First-principles data

At the r2SCAN+rVV10 level, Mo2Si3C5 in Imm2 shows a unit cell volume (Z = 2) of 228.4 Å³.
At the r2SCAN+rVV10 level, Li$_4$Zn$_2$GaSbS$_8$ in P1 shows a conventional cell volume of 329.0 Å³ and a number of atoms in the cell of 16.
According to r²SCAN, Sr2ZrSnO6 in P4/mbm has a unit cell volume (Z = 2) of 272.8 Å³ and a volume per atom of 13.64 Å³.
According to PBEsol, HfNiSi in F-43m has a cell volume of 187.2 Å³ and a number of atoms in the cell of 12.
According to r2SCAN+D3(BJ), Ta$_3$NbSe$_8$ in R$\bar{3}$m has a volume of the conventional unit cell (hexagonal axes) of 808.5 Å³ and a number of formula units Z of 3.
At the r²SCAN level, Mg$_3$ZnO$_4$ in Pm$\bar{3}$m shows a unit-cell volume of 75.09 Å³ and a number of formula units Z of 1.
At the r2SCAN+U level, NaLaCrRuO$_6$ in P2$_1$ shows a unit cell volume of 229.0 Å³ and a number of atoms in the cell of 20.
According to r2SCANh, Zn$_8$Ge$_4$Si$_4$AsP$_{15}$ in P1 has a cell volume of 624.3 Å³ and a number of atoms in the cell of 32.
At the r2SCANh level, CsSnBi in C2221 shows a volume of the unit cell of 1049 Å³ and a number of atoms in the cell of 24.
At the LDA level, AuCu3-type PuAl$_3$ shows a conventional cell volume (4 atoms) of 72.45 Å³.
At the SevenNet-0 (machine-learned potential) level, CuIn$_2$Bi in R3m shows a unit cell volume (hexagonal axes) of 302.4 Å³ and a number of atoms in the cell of 12.
According to PBEsol, FeB-type TiSi has a volume of the conventional unit cell (Z = 4) of 116.0 Å³.
At the CHGNet 0.3.0 (machine-learned potential) level, Ba$_2$CoCuO$_6$ in P$\bar{3}$m1 shows a volume of the conventional unit cell (10 atoms) of 140.2 Å³.
According to r2SCAN+U+rVV10, Zn$_2$V$_4$O$_9$ in P$\bar{1}$ has a unit cell volume of 299.7 Å³, a number of formula units Z of 2 and a volume per atom of 9.990 Å³.
At the PET-OMat-S (machine-learned potential) level, PdHg6 in R-3m shows a conventional cell volume (hexagonal axes) of 653.9 Å³ and a number of formula units Z of 3.
According to EAM (force field), L10 CoNi in P4/mmm has a cell volume of 23.96 Å³ and a number of formula units Z of 1.
At the SevenNet-l3i5 (machine-learned potential) level, Pt$_2$Si in I4/mmm (remark: doubtful) shows a conventional cell volume of 94.66 Å³ and a number of formula units Z of 2.
At the r2SCAN+rVV10 level, Rb$_2$Ge$_2$Si$_2$O$_7$ in P$\bar{3}$m1 shows a cell volume V of 201.1 Å³ and a number of formula units Z of 1.
At the MACE-MPA-0 (machine-learned potential) level, SrBaO$_4$ in C2/m shows a conventional cell volume of 193.2 Å³ and a number of formula units Z of 2.
According to PBE, α-MgH$_2$ in P4$_2$/mnm has a unit cell volume (Z = 2) of 61.35 Å³.
According to r²SCAN, SrCuBi in P63/mmc has a unit cell volume of 166.2 Å³ and a number of atoms in the cell of 6.
According to SCAN, Ru$_2$Al$_3$ in P$\bar{3}$m1 has a cell volume of 75.37 Å³ and a number of atoms in the cell of 5.
At the LDA level, pyrite-type RhSe$_2$ shows a volume of the conventional unit cell of 210.5 Å³ and a number of atoms in the cell of 12.
At the LDA level, MgRh$_2$NiC in P4/mmm shows a unit cell volume (5 atoms) of 59.94 Å³.
At the PBE+U level, Ca$_3$FeNiO$_6$ in R$\bar{3}$c shows a unit cell volume (hexagonal axes) of 776.2 Å³, a number of atoms in the cell of 66 and a volume per atom of 11.76 Å³.
According to r²SCAN, Hf$_3$NbCN$_3$ in Amm2 has a unit cell volume (Z = 2) of 185.8 Å³.
At the PBEsol level, Hf$_3$FeCo$_2$ in P$\bar{3}$m1 shows a cell volume V (12 atoms) of 182.2 Å³.
According to rSCAN, rock-salt InN in Fm-3m has a volume of the conventional unit cell of 100.4 Å³ and a number of atoms in the cell of 8.
According to PBEsol, CaBi$_2$SnO$_6$ in P$\bar{6}$m2 has a volume of the unit cell of 155.1 Å³, a number of atoms in the cell of 10 and a volume per atom of 15.51 Å³.
According to MACE-MPA-0 (machine-learned potential), Nb$_4$CN$_3$ in Pm has a cell volume (8 atoms) of 96.50 Å³.
At the PBEsol level, Ag$_5$Cu$_2$ in I4/mmm shows a unit cell volume of 211.9 Å³, a number of atoms in the cell of 14 and a volume per atom of 15.14 Å³.
At the PET-OMAD-S (machine-learned potential) level, Sn$_4$PbGe$_3$Se$_2$Te$_6$ in Pm shows a volume of the conventional unit cell (16 atoms) of 452.8 Å³.